r2SCAN+rVV10 run on tetragonal Ga4As3Se (space group I-42m) finished: magnetic moment = 0.00 μB/formula unit
r2SCAN run on LaScPt2 (space group Cmcm) finished: total magnetic moment = 0.00 μB per formula unit
vdW-DF-cx run on monoclinic RuMnP4 (space group P2/m) (remark: another spin order may be lower) finished: magnetic moment per formula unit = 0.99 μB
r2SCAN+U run on monoclinic NiLiO2 (space group P2/c) finished: magnetic moment = 0.00 μB/formula unit
r2SCAN run on MnZn2As2 (space group Ibam) finished: total spin moment per formula unit = 0.00 μB
optB86b-vdW run on tetragonal InBiBr4 (space group I41/a) finished: magnetic moment = 0.00 μB per formula unit
r2SCAN run on rhombohedral BiTl4 (space group R-3m) finished: net magnetic moment = 0.00 μB/formula unit
PBEsol run on orthorhombic Co5Mo (space group Cmmm) (remark: another spin order may be lower) finished: magnetic moment per formula unit = 3.93 μB
r2SCAN run on orthorhombic AlFe2B2 (space group Cmmm) finished: net moment = 2.94 μB/formula unit
SCAN+rVV10 run on VWO5 (space group P1) (remark: another spin order may be lower) finished: total spin moment = 1.00 μB/formula unit
r2SCAN+rVV10 run on tetragonal In5As4P (space group P-4m2) finished: net moment = 0.00 μB/formula unit
PBE+U run on RbMgFeF6 (space group Imma) finished: total magnetic moment = 0.00 μB/formula unit
PBEsol run on tetragonal CrTi4N4 (space group I4/m) finished: total magnetic moment = 0.27 μB per formula unit
rSCAN run on IrCoIn2 (space group P4/mmm) (remark: another spin order may be lower) finished: M_tot per f.u. = 0.87 Bohr magnetons
r2SCAN run on hexagonal Ru12Hf2P7 (space group P-6) finished: net magnetic moment = 0.00 μB/formula unit
r2SCAN+rVV10 run on monoclinic Bi4Al4Sc (space group P21/m) finished: net magnetic moment = 0.00 μB per formula unit